DFT results

V2Cr2Mo [Amm2] | r2SCAN | unit cell volume (Z = 4): 257.6 Å³
Al3GaN2As2 [Cmm2] | HISS | unit cell volume: 249.6 Å³ | number of atoms in the cell: 16 | volume per atom: 15.60 Å³